First-principles data

NbMo2Pt2Ge6 in Cm, No. 8 was studied in PET-OMat-S (machine-learned potential), where its cell volume equals 355.9 Å³ and its number of formula units Z equals 2.
Pt3P2 in P-4m2 was studied in PBEsol, where its unit cell volume equals 76.94 Å³ and its number of formula units Z equals 1.